DFT results

DFT-r2SCAN predicts that CuAl2-type iron distannide (absolute temperature 600 K) (remark: metallic, and in good metals electrons carry most of the heat; by PBEsol, their part is 21 W/(m K) at 300 K; the lattice part leaves out scattering by electrons, so may be too high) has a lattice thermal conductivity of 2.5 W/(m·K), a κL (isotopically pure) of 2.5 W/(m·K), a κph with boundary scattering for 100 nm grains of 1.9 W/(m·K), a thermal diffusivity due to phonons of 1.2 mm²/s, an isochoric volumetric heat capacity of 2.14 MJ/(m³ K) and a heat-capacity-weighted anharmonic linewidth (% of frequency) of 3.3.